Formula	Symmetry	System	Method	Remark	Result	measured
10H-SiC	P3m1	B on C's site, site 1a at 0 0 0.48	DFT-HSE06	-	transition level above valence band (+1/0) 0.10 eV; transition level below conduction band (+1/0) 2.80 eV; transition level above valence band (0/-1) 0.93 eV; transition level below conduction band (0/-1) 1.97 eV	SiC (phase not stated): defect level above the valence band = 0.35 eV (for B, shallow boron acceptor), defect level above the valence band = 350 meV (for B, acceptor, activation energy at low doping)
rhombohedral PbSnTe<sub>2</sub>	R3m	Bi<sub>Pb</sub>	r2SCAN+rVV10 with HSE06 band edges	further charges may be stable	transition level above valence band (+1/-1) 0.09 eV; transition level below conduction band (+1/-1) 0.43 eV	-
B-tantalum pentoxide	-	As<sub>Ta</sub>	DFT-HSE06	-	transition level above valence band (+2/+1) 0.56 eV; transition level below conduction band (+2/+1) 4.14 eV; transition level above valence band (+1/0) 0.86 eV; transition level below conduction band (+1/0) 3.84 eV; transition level above valence band (0/-2) 3.03 eV; transition level below conduction band (0/-2) 1.68 eV	-
monoclinic Hg<sub>2</sub>(AsO<sub>4</sub>)F	C2/c	Mo<sub>As</sub>	DFT-HSE06	-	transition level above valence band (+1/0) 2.18 eV; transition level below conduction band (+1/0) 0.03 eV	-
wadeite (K<sub>2</sub>ZrSi<sub>3</sub>O<sub>9</sub>)	-	Zr<sub>Si</sub>	DD-RSH-CAM	-	transition level above valence band (0/-1) 7.86 eV; transition level below conduction band (0/-1) 1.26 eV; transition level above valence band (-1/-2) 8.37 eV; transition level below conduction band (-1/-2) 0.76 eV; transition level above valence band (-2/-3) 8.38 eV; transition level below conduction band (-2/-3) 0.75 eV	-
smithsonite (ZnCO3)	R-3c	O vacancy	DD-RSH-CAM	-	transition level above valence band (-1/-2) 7.37 eV; transition level below conduction band (-1/-2) 0.83 eV	-
Cd4BeSe5	I-4	Se on Cd's site	DD-RSH-CAM	-	transition level above valence band (+2/+1) 0.36 eV; transition level below conduction band (+2/+1) 2.09 eV; transition level above valence band (+1/0) 0.68 eV; transition level below conduction band (+1/0) 1.76 eV; transition level above valence band (0/-2) 2.00 eV; transition level below conduction band (0/-2) 0.45 eV	-
cubic magnesium oxide	Fm-3m	Na<sub>Mg</sub>-V<sub>O</sub> complex	PBE0	-	transition level above valence band (+1/0) 3.51 eV; transition level above valence band (0/-1) 4.81 eV	-
trigonal InSiO<sub>3</sub>	P-31m	V<sub>O</sub>	r2SCAN with HSE06 band edges	-	transition level above valence band (+2/+1) 2.32 eV; transition level below conduction band (+2/+1) 2.03 eV; transition level above valence band (+1/0) 2.40 eV; transition level below conduction band (+1/0) 1.95 eV	-
LN-type zinc metastannate	-	Zn<sub>Sn</sub>	DFT-HSE06	-	transition level above valence band (+1/-1) 0.90 eV; transition level below conduction band (+1/-1) 2.25 eV; transition level above valence band (-1/-2) 1.00 eV; transition level below conduction band (-1/-2) 2.14 eV	-
rutile tin dioxide	-	Ga<sub>Sn</sub>-In<sub>Sn</sub> complex	DFT-r2SCAN	-	transition level above valence band (-1/-2) 0.55 eV	-
fergusonite YNbO4	C2/c	Nb vacancy	r2SCAN with HSE06 band edges	-	transition level above valence band (-1/-2) 2.34 eV; transition level below conduction band (-1/-2) 2.90 eV	-
O<sub>66.67</sub>Zr<sub>16.67</sub>Si<sub>16.67</sub> glass	-	Ag<sub>i</sub>, arithmetic mean over sites	DFT-HSE06	this method failed its lab check; a learned potential made the glass	transition level above valence band (+2/+1) 0.57 eV; transition level below conduction band (+2/+1) 5.00 eV; transition level above valence band (+1/0) 4.68 eV; transition level below conduction band (+1/0) 0.89 eV	-
tetragonal SrAu<sub>2</sub>O<sub>4</sub>	I4<sub>1</sub>/a	V<sub>O</sub>	DFT-HSE06	-	transition level above valence band (0/-1) 2.37 eV; transition level below conduction band (0/-1) 0.89 eV; transition level above valence band (-1/-2) 3.07 eV; transition level below conduction band (-1/-2) 0.19 eV	-
rutile titanium dioxide	-	F<sub>O</sub>	DFT-HSE06	sensitive to the host's soft mode	transition level above valence band (+1/0) 3.11 eV; transition level below conduction band (+1/0) 0.28 eV	-
cubic Y<sub>3</sub>ScO<sub>6</sub>	Ia-3	V<sub>Sc</sub>	r2SCAN with HSE06 band edges	-	transition level above valence band (+1/0) 1.00 eV; transition level below conduction band (+1/0) 4.37 eV; transition level above valence band (-2/-3) 1.73 eV; transition level below conduction band (-2/-3) 3.63 eV	-
MgHgSe2	P-4m2	Cr on Mg's site	DFT-HSE06	-	transition level above valence band (+1/0) 0.56 eV; transition level below conduction band (+1/0) 0.95 eV	-
tetragonal Ag<sub>3</sub>BiO<sub>3</sub>	I4<sub>1</sub>	O<sub>i</sub>	r2SCAN with HSE06 band edges	further charges may be stable	transition level above valence band (0/-1) 0.92 eV; transition level below conduction band (0/-1) 1.70 eV; transition level above valence band (-1/-2) 1.23 eV; transition level below conduction band (-1/-2) 1.38 eV	-
BaBiBS4	C2/m	Cr on Bi's site	DFT-HSE06	-	transition level above valence band (+3/+2) 0.31 eV; transition level below conduction band (+3/+2) 2.47 eV; transition level above valence band (+2/0) 1.17 eV; transition level below conduction band (+2/0) 1.61 eV; transition level above valence band (0/-1) 1.39 eV; transition level below conduction band (0/-1) 1.40 eV	-
HZO	Pc	Si<sub>Hf</sub>-Ta<sub>Hf</sub> complex, ordered arrangement of the alloy atoms	DFT-HSE06	some electrons of Si_Hf–Ta_Hf(-2) may be the host's own	transition level above valence band (-1/-2) 5.12 eV; transition level below conduction band (-1/-2) 0.47 eV	-
cubic carbon	Fd-3m	H<sub>i</sub>	DFT-HSE06	-	transition level above valence band (+1/0) 1.64 eV; transition level below conduction band (+1/0) 3.66 eV; transition level above valence band (0/-1) 3.95 eV; transition level below conduction band (0/-1) 1.36 eV	-
monoclinic BaSc<sub>2</sub>Si<sub>3</sub>O<sub>10</sub>	P2<sub>1</sub>/m	F<sub>O</sub>, 4f site at (0.15, 0.61, 0.49)	DFT-HSE06	further charges may be stable	transition level above valence band (+1/-1) 5.15 eV; transition level below conduction band (+1/-1) 1.69 eV	-
orthorhombic AgCu<sub>2</sub>PS<sub>4</sub>	Pmn2<sub>1</sub>	vanadium on the copper site	r2SCAN with HSE06 band edges	-	transition level above valence band (+2/+1) 0.42 eV; transition level below conduction band (+2/+1) 2.00 eV; transition level above valence band (+1/0) 1.48 eV; transition level below conduction band (+1/0) 0.95 eV; transition level above valence band (0/-2) 1.82 eV; transition level below conduction band (0/-2) 0.60 eV	-
cubic InGa<sub>3</sub>N<sub>4</sub>	P-43m	N<sub>Ga</sub>	r2SCAN with HSE06 band edges	-	transition level above valence band (+2/0) 0.92 eV; transition level below conduction band (+2/0) 1.22 eV; transition level above valence band (0/-1) 1.97 eV; transition level below conduction band (0/-1) 0.17 eV	-
cubic Ga<sub>7</sub>AlP<sub>8</sub>	F-43m	H<sub>i</sub>	DFT-HSE06	-	transition level above valence band (+1/-1) 1.24 eV; transition level below conduction band (+1/-1) 1.03 eV	-
zircon-type scandium arsenate	I4<sub>1</sub>/amd	H<sub>i</sub>	DFT-HSE06	further charges may be stable	transition level above valence band (+1/-1) 4.49 eV; transition level below conduction band (+1/-1) 1.51 eV	-
Mg4Nb2O9	P-3c1	Ti on Nb's site	DFT-HSE06	-	transition level above valence band (+2/+1) 0.25 eV; transition level below conduction band (+2/+1) 5.02 eV; transition level above valence band (+1/0) 0.84 eV; transition level below conduction band (+1/0) 4.43 eV; transition level above valence band (0/-1) 0.87 eV; transition level below conduction band (0/-1) 4.40 eV	-
BaSr3Ti4O12	P4/mmm	O vacancy, site 2h at 0.5 0.5 0.25	DD-RSH-CAM	further charges may be stable; By its imaginary polar vibration the perfect crystal would distort at 0 K, and these numbers are for the undistorted form	transition level above valence band (+2/+1) 4.20 eV; transition level below conduction band (+2/+1) 0.00 eV; transition level above valence band (+1/0) 4.20 eV; transition level below conduction band (+1/0) 0.00 eV	-
monoclinic Ba<sub>2</sub>Sn<sub>3</sub>O<sub>8</sub>	C2/m	Sb<sub>Sn</sub>, on the 2a site, fractional coordinates 0, 0, 0	DFT-HSE06	further charges may be stable	transition level above valence band (+1/0) 3.81 eV; transition level below conduction band (+1/0) 0.05 eV	-
tetragonal strontium tungstate	-	V<sub>W</sub>	r2SCAN with HSE06 band edges	-	transition level above valence band (+2/+1) 1.37 eV; transition level below conduction band (+2/+1) 4.67 eV; transition level above valence band (-1/-3) 3.60 eV; transition level below conduction band (-1/-3) 2.44 eV	-
diamond cubic silicon	-	Au<sub>Si</sub>-H<sub>i</sub> complex	DFT-HSE06	-	transition level above valence band (+1/0) 0.20 eV; transition level below conduction band (+1/0) 0.94 eV; transition level above valence band (0/-1) 0.64 eV; transition level below conduction band (0/-1) 0.51 eV; transition level above valence band (-1/-2) 1.00 eV; transition level below conduction band (-1/-2) 0.15 eV	-
cubic platinum pernitride	Pa-3	S<sub>N</sub>	r2SCAN with HSE06 band edges	further charges may be stable	transition level above valence band (+1/0) 2.33 eV; transition level below conduction band (+1/0) 0.11 eV	-